Ni$_2$ZrSn [Fm$\bar{3}$m] by r2SCAN+D3 → volume of the conventional unit cell 242.1 Å³, number of formula units Z 4
fluorite-type nickel disilicide by DFT-PBEsol → volume of the conventional unit cell 156.5 Å³, number of formula units Z 4
Mg$_2$Pb$_4$S$_5$Se [Pmm2] by r2SCAN+SOC → volume of the conventional unit cell 290.7 Å³, number of formula units Z 1
YGeO [P4/nmm] by DFT-r2SCAN → volume of the conventional unit cell (6 atoms) 110.0 Å³
C40 vanadium disilicide [P6$_2$22] by revTPSS → volume of the conventional unit cell (Z = 3) 111.7 Å³, volume per atom 12.42 Å³
Gd4PdGa12 [Im-3m] by DFT-r2SCAN → volume of the conventional unit cell 639.9 Å³, number of formula units Z 2
BiRuSiO$_5$ [C2/c] by DFT-r2SCAN → volume of the conventional unit cell 383.0 Å³, number of atoms in the cell 32
Be2CuInTe4 [I-42m] by SevenNet-l3i5 (machine-learned potential) → volume of the conventional unit cell (Z = 2) 436.7 Å³, volume per atom 27.29 Å³
Rb$_2$CdF$_4$ [I4/mmm] by AM05 → volume of the conventional unit cell (Z = 2) 275.4 Å³, volume per atom 19.67 Å³
CuPt-type Ga$_2$AsSb by DFT-PBE → volume of the conventional unit cell (hexagonal axes) 322.3 Å³, number of atoms in the cell 12, volume per atom 26.86 Å³
Tl$_2$Cu$_2$SnTe$_4$ [Ibam] by r2SCAN+rVV10 → volume of the conventional unit cell 1066 Å³, number of atoms in the cell 36
WMoN$_2$ [P6$_3$/mmc] by DFT-PBE → volume of the conventional unit cell 81.10 Å³, number of formula units Z 2
Nb$_5$Mn [P4/mmm] by DFT-PBEsol → volume of the conventional unit cell (6 atoms) 97.48 Å³, volume per atom 16.25 Å³
Bi2Sb4Te9 [Cm] by r2SCAN+D3(BJ) → volume of the conventional unit cell 1005 Å³, number of atoms in the cell 30, volume per atom 33.51 Å³
SrGeS2 [Pm] by DFT (LDA) → volume of the conventional unit cell (4 atoms) 87.37 Å³, volume per atom 21.84 Å³
VSi [P2$_1$3] by MS1 → volume of the conventional unit cell 105.3 Å³, number of formula units Z 4